DFT results

Task: estimate the DFT (r2SCAN) result for SrYMg4 in F-43m.
Answer: energy above hull (E_hull) 31 meV atom⁻¹, cohesion energy 2.20 eV atom⁻¹, density of states at the Fermi energy 0.64 per eV per atom, unenhanced Sommerfeld coefficient γ 9.06 mJ/(mol K²) and ρ_calc 2.67 g/cm3